Calculations on H₆TcY₂ [#164] with PBEsol yield a magnetic moment per atom of 0.00 μ_B/atom.
Calculations on FeRuSe₂Te₂ [#10] ((100)-plane biaxial strain: +1%) with PBE (remark: doubtful) yield a lowest zone-center optical phonon frequency (negative if imaginary) of 108.1 cm-1.